{"compound": "tetragonal BrHoO", "space_group": "P4/nmm, #129", "method": "r2SCAN+rVV10", "unit-cell volume [Å³]": 118.5, "number of formula units Z": 2, "volume per atom [Å³]": 19.75}
{"compound": "orthorhombic La₃Sb₂Sn", "space_group": "Immm, #71", "method": "PET-MAD-S 1.6 (machine-learned potential)", "unit-cell volume (12 atoms) [Å³]": 424.1}
{"compound": "LiNbO3-type MgO₃Sn", "method": "r²SCAN", "volume of the conventional unit cell (hexagonal axes, Z = 6) [Å³]": 333.8}
{"compound": "Ru7PtNi2", "space_group": "P3m1", "method": "PET-OMat-S (machine-learned potential)", "cell volume [Å³]": 134.9, "number of atoms in the cell": 10}
{"compound": "monoclinic AsCoO₅Sr", "space_group": "C2/c, #15", "method": "r2SCAN+U", "unit cell volume [Å³]": 405.1, "number of formula units Z": 4}
{"compound": "rhombohedral AlKS₂", "space_group": "R3̄m, #166", "method": "WC", "unit cell volume (hexagonal axes, 12 atoms) [Å³]": 245.4}
{"compound": "trigonal Cu₂GeTe₃", "space_group": "P31m, #157", "method": "AM05", "unit cell volume [Å³]": 319.3, "number of atoms in the cell": 12}
{"compound": "monoclinic Au₂S₃Te", "space_group": "Cc, #9", "method": "GGA-PBEsol", "volume of the conventional unit cell [Å³]": 546.4, "number of formula units Z": 4}
{"compound": "tetragonal GaNbO₄", "space_group": "I4̄m2, #119", "method": "optB86b-vdW", "unit cell volume (Z = 2) [Å³]": 149.9}
{"compound": "Cd5ZnS3Se3", "space_group": "R3", "method": "r2SCAN+rVV10+SOC", "unit-cell volume (hexagonal axes, 36 atoms) [Å³]": 919.6}
{"compound": "Ag2ZnSiO4", "space_group": "Pc", "method": "GGA-PBEsol", "unit cell volume (16 atoms) [Å³]": 204.6, "volume per atom [Å³]": 12.79}
{"compound": "orthorhombic RhSi₂Y₃", "space_group": "Pnma, #62", "method": "r²SCAN", "unit-cell volume (24 atoms) [Å³]": 542.6}